DFT results

| formula | space group | method | result |
|---|---|---|---|
| orthorhombic gallium monoxide | Immm | PBEsol | cell volume V (Z = 4) 107.4 Å³ |
| AlBNSb | Cm | rev-vdW-DF2 | unit cell volume (Z = 4) 252.2 Å³ |
| orthorhombic La<sub>6</sub>Ga<sub>2</sub>Bi | Immm | r2SCAN | unit-cell volume 1174 Å³; number of atoms in the cell 36 |
| orthorhombic Ba<sub>2</sub>SrAg<sub>3</sub>In<sub>9</sub> | Fmm2 | PET-MAD-S 1.6 (machine-learned potential) | unit cell volume 1667 Å³; number of atoms in the cell 60; volume per atom 27.78 Å³ |